As measured, GeO2 (P42/mnm) has a linear thermal expansion coefficient of 4.51 10⁻⁶/K (tetragonal, 300 K, directional average), a Grüneisen parameter of 1.166 (rutile, 293 K, thermal, from Hill average bulk modulus, ultrasonic pulse), a heat capacity of 50.166 J/(mol K) (crII, 298.15 K) and a standard entropy of 39.71 J/(mol K) (crII, 298.15 K). PBEsol predicts that rutile GeO2 in P42/mnm has a mean coefficient of linear thermal expansion at T = 300 K of 5.596 10⁻⁶/K, a mode-averaged Grüneisen parameter at T = 300 K of 1.224, a Cp (300 K) of 52.38 J/(mol K) and a S(298.15 K) of 42.33 J/(mol K).

a learned potential, harmonic, on a structure that the potential relaxed and DFT didn't gives Tl₂In₄SnSe₈ in P4 a MLIP ratio of the top to the bottom of the first phonon gap (1 if gapless) of 1.23, a zero-point energy from a machine-learned potential of 21.3 meV atom⁻¹ and a vibrational entropy at 298 K by a learned potential of 681 J/(mol K).